compound	symmetry	method	result
C13H12Br2N4OZn	P-1	r²SCAN+rVV10	unit cell volume 720.1 Å³; number of atoms in the cell 66
Mg2AlInP2O10	P21	MACE-MPA-0 (machine-learned potential)	unit cell volume (32 atoms) 438.5 Å³; volume per atom 13.70 Å³
LaInSb2	I41/amd	r2SCAN meta-GGA	unit cell volume (Z = 8) 1013 Å³; volume per atom 31.66 Å³
MoSi2-type Au2Al	-	MACE-MPA-0 (machine-learned potential)	cell volume V (Z = 2) 101.6 Å³
Sr2Ir4InGe3	P-4m2	PET-OMat-S (machine-learned potential)	unit cell volume 200.3 Å³; number of formula units Z 1; volume per atom 20.03 Å³
Lu4PdGa12	Im-3m	r2SCAN meta-GGA	unit-cell volume 604.9 Å³; number of atoms in the cell 34
holmium oxysulfide	P-3m1	r2SCAN meta-GGA	cell volume 80.25 Å³; number of formula units Z 1
R-13	Cmc21	r²SCAN+rVV10	unit cell volume 304.2 Å³; number of atoms in the cell 20
InGaNAs	P3m1	GGA-PBE	volume of the conventional unit cell 78.72 Å³; number of atoms in the cell 4
titanium orthosilicate	P2	SevenNet-0+D3(BJ) (machine-learned potential)	volume of the unit cell (Z = 3) 284.4 Å³
CuZr2N2S2	R3m	r2SCAN meta-GGA	cell volume V (hexagonal axes) 326.8 Å³; number of atoms in the cell 21
MgCuIn	P-62m	r2SCAN meta-GGA	conventional cell volume (Z = 3) 162.9 Å³
CoSBr	Pmmn	vdW-DF-cx	unit-cell volume 116.2 Å³; number of formula units Z 2; volume per atom 19.37 Å³
MnCo3Ga4	P4/mmm	BEEF-vdW	unit cell volume (8 atoms) 99.71 Å³
RbLaPdO3	C2/m	r2SCAN meta-GGA	volume of the conventional unit cell (24 atoms) 406.6 Å³; volume per atom 16.94 Å³
Ge5C	P3m1	vdW-DF2	cell volume V 132.3 Å³; number of formula units Z 1; volume per atom 22.04 Å³